PBEsol gives Cu3Sn4 (space group C2/m) a volume of the unit cell of 270.1 Å³ and a number of formula units Z of 2.

LDA gives Al₃Cu₂Ir₂Pt (space group Cmm2) a cell volume (16 atoms) of 211.8 Å³.

r²SCAN predicts that Li₃Sb₃SnTe₇ (space group R3) has a cell volume V (hexagonal axes) of 1241 Å³ and a number of formula units Z of 3.

r2SCAN+rVV10 gives AgAlP2S6 (space group P-31c) a unit cell volume (20 atoms) of 406.0 Å³.

SOGGA11 gives Si7Ge2Sn5 (space group R3m) a unit cell volume (hexagonal axes) of 1065 Å³ and a number of formula units Z of 3.

r²SCAN predicts that AlAs₄B₄N (space group R3m) has a unit cell volume (hexagonal axes) of 396.1 Å³ and a number of atoms in the cell of 30.

SevenNet-l3i5 (machine-learned potential) gives CsLuS₂ (space group R3̄m) a volume of the unit cell (hexagonal axes, 12 atoms) of 338.4 Å³ and a volume per atom of 28.20 Å³.

PET-MAD-S 1.6+D3(BJ) (machine-learned potential) gives In3AlGa2S3Se3 (space group Cm) a cell volume V (24 atoms) of 605.8 Å³ and a volume per atom of 25.24 Å³.

MACE-MPA-0 (machine-learned potential) predicts that Lu₂Sc₄SiZn₅ (space group C2/m) has a unit-cell volume of 461.4 Å³ and a number of atoms in the cell of 24.

MACE-MPA-0 (machine-learned potential) gives Fe₅MnNiPt (space group Amm2) a unit-cell volume (Z = 2) of 201.3 Å³.

r²SCAN gives CuGeHgNaS₄ (space group C2) a unit cell volume of 356.1 Å³ and a number of atoms in the cell of 16.

r2SCAN+rVV10 gives C₁₂H₁₄Br₂CuN₂ (space group P2₁/c) a cell volume V of 652.2 Å³ and a number of atoms in the cell of 62.

rev-vdW-DF2 gives In2B4N3P3 (space group P3m1) (remark: doubtful: the cells may differ in a second way, such as a distortion that only some of them made, so their differences needn't come from the stated change) a unit cell volume of 164.8 Å³, a number of formula units Z of 1 and a volume per atom of 13.73 Å³.

revPBE+D3 gives BiO₁₂P₃Pb₃ (space group Cc) (remark: it relaxed far from the starting structure) a unit-cell volume (Z = 4) of 1132 Å³ and a volume per atom of 14.89 Å³.

r²SCAN gives F₄Na₂Pb (space group Fd3̄m) a unit cell volume (56 atoms) of 904.4 Å³.

r²SCAN predicts that CuNSr (space group Pnma) has a volume of the conventional unit cell (Z = 12) of 638.6 Å³.